Simulation summary

HfZr₂Pd₄As₄ [Pm]
functional: DFT (r2SCAN)
distance between the nearest palladium and arsenic atoms: 2.48 angstrom
distance between the nearest zirconium and arsenic atoms: 2.65 angstrom
distance between the nearest hafnium and arsenic atoms: 2.77 angstrom

CaYAu2 [P4/mmm]
functional: DFT (r2SCAN)
distance between the nearest yttrium and gold atoms: 3.04 angstrom
distance between the nearest calcium and gold atoms: 3.21 angstrom

CoGeON [P4/mmm]
functional: DFT (r2SCAN)
distance between the nearest cobalt and oxygen atoms: 2.12 angstrom
distance between the nearest germanium and nitrogen atoms: 2.12 angstrom

Y2CrZnAs2O2 [P-4m2]
functional: DFT (r2SCAN)
distance between the nearest yttrium and oxygen atoms: 2.25 angstrom
distance between the nearest chromium and arsenic atoms: 2.54 angstrom
distance between the nearest zinc and arsenic atoms: 2.54 angstrom

La3Mg3Pt2In [P-62m]
functional: DFT (r2SCAN)
distance between the nearest magnesium and indium atoms: 2.91 angstrom
distance between the nearest magnesium and platinum atoms: 2.92 angstrom
distance between the nearest lanthanum and platinum atoms: 3.17 angstrom

Sc4GeAs2Se [P2/m]
functional: DFT (r2SCAN)
distance between the nearest scandium and arsenic atoms: 2.70 angstrom
distance between the nearest scandium and germanium atoms: 2.72 angstrom
distance between the nearest scandium and selenium atoms: 2.76 angstrom

RaSi₆ON₈ [Imm2]
functional: DFT (r2SCAN)
distance between the nearest silicon and oxygen atoms: 1.62 angstrom
distance between the nearest silicon and nitrogen atoms: 1.67 angstrom
distance between the nearest radium and nitrogen atoms: 2.89 angstrom

CoGa₂Al₆ [Immm]
functional: DFT (r2SCAN)
distance between the nearest cobalt and aluminum atoms: 2.36 angstrom
distance between the nearest gallium and aluminum atoms: 2.60 angstrom

Ti₃Co₂Sn₃ [P6̄2m]
functional: DFT (r2SCAN)
distance between the nearest cobalt and tin atoms: 2.66 angstrom
distance between the nearest titanium and cobalt atoms: 2.68 angstrom

Rb₅UO₅ [C2/m]
functional: r2SCAN+U
distance between the nearest uranium and oxygen atoms: 2.03 angstrom
distance between the nearest rubidium and oxygen atoms: 2.79 angstrom

Gd3Au3Bi4 [I-43d]
functional: r2SCAN+rVV10
distance between the nearest gold and bismuth atoms: 2.86 angstrom
distance between the nearest gadolinium and gold atoms: 3.09 angstrom

Ta3Fe2 [P4/mmm]
functional: DFT (r2SCAN)
distance between the nearest tantalum and iron atoms: 2.65 angstrom
closest Ta–Ta contact distance: 2.87 angstrom

Mg₂PtIn₈ [P4/mmm]
functional: DFT (r2SCAN)
distance between the nearest platinum and indium atoms: 2.79 angstrom
closest In–In contact distance: 3.17 angstrom
distance between the nearest magnesium and indium atoms: 3.21 angstrom

CaIr₄Zn₈ [I4/mmm]
functional: DFT (r2SCAN)
distance between the nearest iridium and zinc atoms: 2.56 angstrom
distance between the nearest calcium and zinc atoms: 2.79 angstrom

C18H10Cl8CuF4N2S2 [P-1]
functional: r2SCAN+rVV10
distance between the nearest nitrogen and copper atoms: 1.98 angstrom
distance between the nearest copper and chlorine atoms: 2.27 angstrom

Ag₂GaSnS₄ [I4̄]
functional: DFT (r2SCAN)
distance between the nearest gallium and sulfur atoms: 2.29 angstrom
distance between the nearest silver and sulfur atoms: 2.54 angstrom
distance between the nearest tin and sulfur atoms: 2.60 angstrom